Computed values

Q: What does r2SCAN+rVV10 give for a-SiLaON (36.1 at.% Si, 4.5 at.% La, 20.8 at.% O and 38.7 at.% N) (remark: a learned potential made the glass)?
A: The harmonic phonon specific heat at 500 K is 0.782 J/(g K) and the harmonic phonon specific heat at 600 K is 0.835 J/(g K).

Q: What does r2SCAN with hybrid band edges give for a GaN channel with a BaO dielectric (remark: a learned potential made the glass; this method failed a lab check: barrier for electrons)?
A: The conduction band offset (CBO, BaO minus GaN) is 0.654 eV.